DFT results

Calculations on Li<sub>2</sub>NpPuS<sub>4</sub> (P2/m, monoclinic) with r²SCAN shifted to the HSE06 gap yield a refractive index at 589 nm (at 13° from c) of 2.42, a refractive index at 589 nm (at 33° from a) of 2.34 and a refractive index at 589 nm (along b) of 2.86.
With r²SCAN+rVV10 shifted to the HSE06 gap, we obtain for In<sub>2</sub>GeI<sub>8</sub> (C2/m, monoclinic) a refractive index at 589 nm (along b) of 2.37, a refractive index at 589 nm (at 31° from c) of 2.48 and a refractive index at 589 nm (at 30° from a) of 2.52.
With r²SCAN+rVV10 shifted to the HSE06 gap, we obtain for Li<sub>3</sub>La<sub>2</sub>NpSe<sub>6</sub> (C2/m, monoclinic) a refractive index at 589 nm (perpendicular to the ab plane) of 2.55.
With r²SCAN+rVV10 shifted to the HSE06 gap, we obtain for Cs3CeDy3Se8 (R-3m) a refractive index at 589 nm (across c) of 2.64 and a refractive index at 589 nm (along c) of 2.29.
With r²SCAN+rVV10 shifted to the HSE06 gap, we obtain for IrSI (Pmmn, orthorhombic) a refractive index at 589 nm (along a) of 3.52, a refractive index at 589 nm (along b) of 3.40 and a refractive index at 589 nm (along c) of 3.12.
With r²SCAN+rVV10 shifted to the HSE06 gap, we obtain for K2GaAs2 (P21/c) a refractive index at 589 nm (nearly perpendicular to the ab plane) of 2.30, a refractive index at 589 nm (at 10° from a) of 3.08 and a refractive index at 589 nm (along b) of 3.54.
Calculations on TiNbO<sub>4</sub> (P2<sub>1</sub>/c, monoclinic) with r²SCAN+U shifted to the HSE06 gap yield a refractive index at 589 nm (along b) of 2.74, a refractive index at 589 nm (at 32° from a) of 2.74 and a refractive index at 589 nm (at 56° from c) of 3.76.
Calculations on AgMnPuO6 (P-31c) with r²SCAN shifted to the HSE06 gap yield a refractive index at 589 nm (across c) of 3.13 and a refractive index at 589 nm (along c) of 2.53.
With r²SCAN shifted to the HSE06 gap, we obtain for Gd<sub>2</sub>GeO<sub>5</sub> (Pnma, orthorhombic) a refractive index at 589 nm (along a) of 1.94, a refractive index at 589 nm (along b) of 1.96 and a refractive index at 589 nm (along c) of 1.95. In the lab, Gd2GeO5 (P21/c) shows a refractive index of 1.941.
Calculations on Sr<sub>3</sub>VBr<sub>8</sub> (C222, orthorhombic) with r²SCAN+U+rVV10 shifted to the HSE06 gap yield a refractive index at 589 nm (along a) of 1.72, a refractive index at 589 nm (along b) of 1.73 and a refractive index at 589 nm (along c) of 1.74.
Calculations on NaIn<sub>2</sub>MoF<sub>8</sub> (C2/m, monoclinic) with r²SCAN+U shifted to the HSE06 gap yield a refractive index at 589 nm (along b) of 1.63, a refractive index at 589 nm (at 5° from a) of 1.63 and a refractive index at 589 nm (nearly perpendicular to the ab plane) of 1.82.
Calculations on perovskite ScRhO<sub>3</sub> with r²SCAN shifted to the HSE06 gap yield a refractive index at 589 nm (along a) of 2.84, a refractive index at 589 nm (along b) of 2.72 and a refractive index at 589 nm (along c) of 2.77.
Calculations on InHfRuO<sub>6</sub> (P4<sub>2</sub>nm, tetragonal) with r²SCAN shifted to the HSE06 gap yield a refractive index at 589 nm (across c) of 2.60 and a refractive index at 589 nm (along c) of 2.61.
Calculations on KNa2IrCl6 (R3) with r²SCAN+rVV10 shifted to the HSE06 gap yield a refractive index at 589 nm (across c) of 1.79 and a refractive index at 589 nm (along c) of 1.80.
Calculations on monoclinic K2Ce2US6 (C2/m) with r²SCAN+rVV10 shifted to the HSE06 gap yield a refractive index at 589 nm (perpendicular to the ab plane) of 1.93, a refractive index at 589 nm (at 11° from a) of 2.13 and a refractive index at 589 nm (at 11° from b) of 2.18.
With r²SCAN+U+rVV10 shifted to the HSE06 gap, we obtain for Cs<sub>2</sub>WOCl<sub>5</sub> (I4mm, tetragonal) a refractive index at 589 nm (across c) of 1.90 and a refractive index at 589 nm (along c) of 1.93.
With r²SCAN shifted to the HSE06 gap, we obtain for gamma-lead tetragermanate a refractive index at 589 nm (at 16° from c) of 1.87, a refractive index at 589 nm (along b) of 1.92 and a refractive index at 589 nm (at 40° from a) of 1.93. In experiments on PbGe4O9 (otjisumeite), the refractive index is 1.92 (single crystal, at 589 nm, least principal value).
With r²SCAN+rVV10 shifted to the HSE06 gap, we obtain for Rb<sub>4</sub>VSe<sub>4</sub> (P4<sub>2</sub>/nmc, tetragonal) a refractive index at 589 nm (across c) of 2.04 and a refractive index at 589 nm (along c) of 2.05.
With r²SCAN+rVV10 shifted to the HSE06 gap, we obtain for C8H5FeNO2 (P212121) a refractive index at 589 nm (along a) of 1.80, a refractive index at 589 nm (along b) of 1.82 and a refractive index at 589 nm (along c) of 1.80.
With r²SCAN shifted to the HSE06 gap, we obtain for CaBiGaO<sub>5</sub> (C2/c, monoclinic) a refractive index at 589 nm (at 12° from c) of 2.05, a refractive index at 589 nm (along b) of 2.08 and a refractive index at 589 nm (at 36° from a) of 2.10.
With r²SCAN+rVV10 shifted to the HSE06 gap, we obtain for BaHfSe3 (Cmcm) a refractive index at 589 nm (along a) of 3.68, a refractive index at 589 nm (along b) of 3.05 and a refractive index at 589 nm (along c) of 3.34.
With r²SCAN shifted to the HSE06 gap, we obtain for AuInS<sub>2</sub> (P2/c, monoclinic) a refractive index at 589 nm (along b) of 2.85, a refractive index at 589 nm (at 16° from c) of 3.06 and a refractive index at 589 nm (at 11° from a) of 3.22.
With r²SCAN+U shifted to the HSE06 gap, we obtain for Y<sub>2</sub>NiTiO<sub>6</sub> (P2<sub>1</sub>/c, monoclinic) a refractive index at 589 nm (at 17° from c) of 2.15, a refractive index at 589 nm (at 18° from a) of 2.19 and a refractive index at 589 nm (along b) of 2.20.
Calculations on LiPuI<sub>4</sub> (P2/m, monoclinic) with r²SCAN+rVV10 shifted to the HSE06 gap yield a refractive index at 589 nm (at 25° from a) of 2.01, a refractive index at 589 nm (along b) of 2.07 and a refractive index at 589 nm (at 24° from c) of 2.09.
With r²SCAN+rVV10 shifted to the HSE06 gap, we obtain for Cs<sub>3</sub>Sc<sub>2</sub>CrTe<sub>6</sub> (C2/m, monoclinic) a refractive index at 589 nm (perpendicular to the ab plane) of 2.98, a refractive index at 589 nm (along a) of 3.36 and a refractive index at 589 nm (along b) of 3.40.
Calculations on BiSb<sub>7</sub>Te<sub>12</sub> (C2/m, monoclinic) with r²SCAN+rVV10 shifted to the HSE06 gap yield a refractive index at 589 nm (along b) of 5.19, a refractive index at 589 nm (along a) of 5.20 and a refractive index at 589 nm (perpendicular to the ab plane) of 7.31.
Calculations on CsLiThS3 (Cmcm) with r²SCAN+rVV10 shifted to the HSE06 gap yield a refractive index at 589 nm (along a) of 2.32, a refractive index at 589 nm (along b) of 2.14 and a refractive index at 589 nm (along c) of 2.26.
Calculations on Bi7O5F11 (C2) with r²SCAN shifted to the HSE06 gap yield a refractive index at 589 nm (along b) of 1.98, a refractive index at 589 nm (at 12° from a) of 2.02 and a refractive index at 589 nm (at 18° from c) of 2.08.
Calculations on Rb3KNp2Se6 (C2/m) with r²SCAN+rVV10 shifted to the HSE06 gap yield a refractive index at 589 nm (at 13° from c) of 2.32, a refractive index at 589 nm (along b) of 2.81 and a refractive index at 589 nm (at 29° from a) of 2.82.
With r²SCAN+U shifted to the HSE06 gap, we obtain for Rb<sub>2</sub>MoF<sub>7</sub> (Pmn2<sub>1</sub>, orthorhombic) a refractive index at 589 nm (along a) of 1.56, a refractive index at 589 nm (along b) of 1.56 and a refractive index at 589 nm (along c) of 1.53.
With r²SCAN+U shifted to the HSE06 gap, we obtain for MgV<sub>2</sub>O<sub>4</sub> (P-1, triclinic) a refractive index at 589 nm (nearly perpendicular to the ab plane) of 1.93, a refractive index at 589 nm (at 28° from a) of 2.11 and a refractive index at 589 nm (at 27° from b) of 2.40.
With r²SCAN shifted to the HSE06 gap, we obtain for Na<sub>2</sub>C<sub>2</sub> (sodium carbide) (Immm, orthorhombic) a refractive index at 589 nm (along a) of 1.56, a refractive index at 589 nm (along b) of 1.82 and a refractive index at 589 nm (along c) of 1.58.